First-principles data

Calculations on the TiAl(101)/BiAlO₃(11-20) contact with r²SCAN+rVV10 with HSE06 band edges (remark: this method failed a lab check: a barrier's change between two metals on one substrate) yield a hole barrier of 2.86 eV.

With r²SCAN with HSE06 band edges, we obtain for Zr3In on amorphous HfO2 (remark: a learned potential made the glass; doubtful) a hole barrier of 4.381 eV.

With r²SCAN with HSE06 band edges, we obtain for Ga3Ba on amorphous SiO2 (remark: a learned potential made the glass; doubtful) a hole barrier of 6.433 eV.

With r²SCAN with HSE06 band edges, we obtain for a largely disordered AgZr electrode on a-ZrO₂, with 4.5 interfacial O atoms per nm² (remark: a learned potential made the glass; doubtful) a hole barrier of 4.29 eV.

With r²SCAN+rVV10 with HSE06 band edges, we obtain for the Nb₃Pt(111)/BiPO₄(0001) contact (remark: this method failed a lab check: a barrier's change between two metals on one substrate) a hole barrier of 3.75 eV.

Calculations on a Sc electrode on a-SiO₂ with r²SCAN with HSE06 band edges (remark: a learned potential made the glass; doubtful) yield a hole barrier of 5.935 eV.

With r²SCAN with HSE06 band edges, we obtain for a Nb₃Fe electrode on a-SiO₂ (remark: a learned potential made the glass; doubtful) a hole barrier of 5.27 eV.

With r²SCAN with HSE06 band edges, we obtain for crystalline Nb3Al on amorphous HfO2 with 2 O/nm² between them (remark: a learned potential made the glass; doubtful) a hole barrier of 4.081 eV.

Calculations on an Al₃Ti electrode on a-HfO₂ with r²SCAN with HSE06 band edges (remark: a learned potential made the glass; doubtful) yield a hole barrier of 4.37 eV.

Calculations on an Ir₃Cd electrode on a-Al₂O₃ with r²SCAN with HSE06 band edges (remark: a learned potential made the glass; doubtful) yield a hole barrier of 4.012 eV.

With r²SCAN with HSE06 band edges, we obtain for Al3Nb on amorphous SiO2 (remark: a learned potential made the glass; doubtful) a hole barrier of 5.373 eV.

With r²SCAN with HSE06 band edges, we obtain for RhSi on AlGaN2(0001) (remark: this method failed its lab check) a hole barrier of 2.90 eV.